First-principles data

When NaTlSiO4 (Pnma) is calculated with r²SCAN, the effective mass of electrons along the crystallographic b axis is 0.36 mₑ, the effective electron mass in the a direction is 0.38 mₑ and the electron effective mass along the c axis is 0.54 mₑ. When Ca2P2O7 (dicalcium diphosphate) (No. 14) is calculated with r²SCAN, the electron effective mass at 24° from c* is 0.54 mₑ and the m_e* perpendicular to that axis is 0.52 mₑ. When Br6GeMnTl2 (No. 148) is calculated with r²SCAN+U+rVV10, the electron effective mass in the ab plane is 0.60 mₑ and the electron effective mass along the c axis is 0.46 mₑ. We ran r²SCAN+rVV10 on C4H12B10O4 (No. 2) and found that its electron effective mass along [1−1−1] is 0.85 mₑ, its conduction-band effective mass at 10° from [11−1] is 6.3 mₑ and its conduction-band effective mass at 14° from [1−11] is 11 mₑ. We ran r²SCAN+rVV10 on Au2SSe (No. 8) and found that its conduction-band effective mass at 19° from [101] is 0.17 mₑ, its effective mass of electrons along the crystallographic b axis is 0.19 mₑ and its conduction-band effective mass at 3° from [10−1] is 2.7 mₑ. When InNa2ScSe4 (No. 10) is calculated with r²SCAN, the effective electron mass in the a direction is 0.22 mₑ, the effective mass of electrons along the crystallographic b axis is 0.40 mₑ and the effective electron mass along c* is 1.7 mₑ. We ran r²SCAN on NaAlF4 (sodium aluminum tetrafluoride) (No. 14) and found that its electron effective mass at 17° from c* is 0.56 mₑ and its m_e* perpendicular to that axis is 0.57 mₑ. We ran r²SCAN on BiCa2O6Ta (No. 148) and found that its electron effective mass in the ab plane is 0.73 mₑ and its electron effective mass along the c axis is 2.2 mₑ.